MgCdZnO3 (space group P-3m1), -1% uniaxial strain along [0001]; r2SCAN meta-GGA; low-frequency dielectric constant 17
a-In0.62Sn0.38Ox; r²SCAN+rVV10 (remark: a learned potential made the glass); mass density 6.795 g cm⁻³; E 122.098 GPa; avg. CN of cations 5.739; average bond length 2.124 angstrom; E_form -1.780 eV per atom
Bi4Sb3Te (space group Pm); r²SCAN+rVV10; mean Bader atomic volume of bismuth 30.8 Å^3; mean Bader atomic volume of antimony 33.6 Å^3; mean Bader atomic volume of tellurium 36.4 Å^3
orthorhombic Pd3HfSc2Ge3 (space group Amm2, #38); r2SCAN meta-GGA (remark: metallic, and in good metals electrons carry most of the heat); Pugh's ratio B/G 2.55; compressional wave velocity 4.97 km/s; speed of sound (transverse waves) 2.52 km/s; vm 2.82 km/s; characteristic Debye temperature Θ 327 K; minimum lattice contribution to the thermal conductivity 0.84 W/mK
tetragonal NiCoSi4 (space group P4/mmm, #123), at a temperature of 600 K; r2SCAN meta-GGA (remark: metallic, and in good metals electrons carry most of the heat; by r2SCAN, their part is 120 W/(m K) at 300 K; the lattice part leaves out scattering by electrons, so may be too high); phononic part of the thermal conductivity 18 W/mK; lattice thermal conductivity κl in the absence of isotopic disorder 18 W/mK; phonon thermal conductivity κph in grains of size 100 nm 14 W/mK; thermal diffusivity α (lattice only) 5.7 mm²/s; volumetric heat capacity at constant volume 3.13 MJ/(m³ K); heat-capacity-weighted anharmonic phonon linewidth as a percentage of frequency 0.97
monoclinic Cu3Pt4Ni2 (space group C2/m, #12); r2SCAN meta-GGA; total DOS at the Fermi energy calculated with SOC 0.65 per eV per atom; cohesive energy per atom with spin-orbit coupling (SOC) 4.72 eV per atom
tetragonal Al4AuNi (space group P4/mmm, #123); r2SCAN meta-GGA; orbital-resolved DOS at EF for Ni 3d (eV⁻¹ per Ni atom) 0.27; orbital-resolved DOS at EF for Au 5d (eV⁻¹ per Au atom) 0.064; orbital-resolved DOS at EF for Al 3p (eV⁻¹ per Al atom) 0.35
monoclinic Ti2Hf2N3 (space group C2/m, #12); r²SCAN+DMFT at 600 K with no U on the anions; optical spectral weight ratio SW_DMFT/SW_band (0.5 eV cutoff) 101 %; DMFT luminous transmittance of a 10 nm thick metallic film 25 %; DMFT solar absorptance of a flat surface 44 %; absorption coefficient at a wavelength of 5000 nm from dynamical mean-field theory 33.5 per μm; DMFT reflectance at 5000 nm 90 %; paramagnetic gap from the DMFT optics calculation 0.0 eV
tetragonal ordered Hg0.5Zn0.5Te (space group P-4m2, #115), substitutional lithium on the zinc site (LiZn); r²SCAN+rVV10 with HSE06 band edges; (0/−) level relative to the valence band maximum 0.02 eV; (0/−) level's depth below the conduction band minimum 0.95 eV
Ba2HfP2N6 (space group R-3m); r2SCAN meta-GGA; electron occupation of the 5p subshell per barium atom 5.9; mean energy of the filled barium 5p states measured from the valence band edge -12.35 eV; electron occupation of the 5d subshell per hafnium atom 2.0; mean energy of the filled hafnium 5d states measured from the valence band edge -4.31 eV; electron occupation of the 3p subshell per phosphorus atom 1.5; mean energy of the filled phosphorus 3p states measured from the valence band edge -5.21 eV
rhombohedral Pt4Rh (space group R-3m, #166); r2SCAN meta-GGA; shear modulus 78.5 GPa; E 214 GPa; ν 0.36; ρ 19.5 g cm⁻³; bulk modulus under hydrostatic loading 258 GPa; universal anisotropy factor AU 0.51
hexagonal RuScSi; SevenNet-l3i5 (machine-learned potential); average volume per atom 15 Å3/atom
tetragonal CrLi6Br8 (space group I4/mmm, #139); HSE06 hybrid DFT; maximum absolute local magnetic moment on Cr (atomic-sphere integration) 3.59 Bohr magnetons
tetragonal Bi4AgRh3Sr2 (space group P-4m2, #115); r²SCAN+rVV10; orbital-resolved DOS at EF for Sr 4d (eV⁻¹ per Sr atom) 0.44; orbital-resolved DOS at EF for Rh 4d (eV⁻¹ per Rh atom) 0.93; orbital-resolved DOS at EF for Ag 4d (eV⁻¹ per Ag atom) 0.10; orbital-resolved DOS at EF for Bi 6s (eV⁻¹ per Bi atom) 0.071; orbital-resolved DOS at EF for Bi 6p (eV⁻¹ per Bi atom) 0.54
orthorhombic Ca2SbF(010) (space group Cmce, #64), outermost layer F, subsurface Ca, from the bulk band edges; HSE06 hybrid DFT; surface electron affinity 1.5 eV
crystalline HfZrC2/Al2O3 gate stack; r²SCAN with HSE06 band edges (remark: a learned potential made the glass; doubtful); p-type Schottky barrier 3.775 eV
UNpMnFe (space group F-43m); r2SCAN meta-GGA; electronic density of states at the Fermi level N(EF) 1.08 per eV per atom
monoclinic C12H10MnN2O6 (space group C2/c, #15); r²SCAN+rVV10; electron occupation of the 2p subshell per carbon atom 2.4; mean energy of the filled carbon 2p states measured from the valence band edge -6.17 eV; electron occupation of the 2p subshell per oxygen atom 4.8; mean energy of the filled oxygen 2p states measured from the valence band edge -4.83 eV
orthorhombic PdY3Se2 (space group Fddd, #70); r2SCAN meta-GGA; average volume per atom 24 Å3/atom
C10H17NO5S (space group C2); r²SCAN+rVV10; b-axis electron effective mass 2.1 m0; me* along c 2.5 m0
rhombohedral Pt9Y2La (space group R-3m, #166); r2SCAN meta-GGA; mean Bader atomic volume of lanthanum 20.1 Å^3; mean Bader atomic volume of yttrium 14.5 Å^3; mean Bader atomic volume of platinum 19.4 Å^3
trigonal PdBaSbO6 (space group P312, #149), neutral oxygen vacancy (VO), 27 atoms per supercell, pure elements as reference; HSE06 hybrid DFT (remark: doubtful: it includes the strain energy of another functional's geometry); defect formation energy -1.2 eV
Zr3Si (space group Pm-3n); r2SCAN meta-GGA; average volume per atom 20 Å3/atom
orthorhombic AlLa3S6 (space group Cmc21, #36), free carriers (electrons); HSE06+SOC; thermoelectric power (TEP) at 900 K with doping of 1e+18 per cubic centimetre -661 uV/K; thermoelectric power (TEP) at 900 K with doping of 1e+19 per cubic centimetre -462 uV/K; thermoelectric power (TEP) at 900 K with doping of 1e+20 per cubic centimetre -267 uV/K; thermoelectric power (TEP) at 900 K with doping of 1e+21 per cubic centimetre -91 uV/K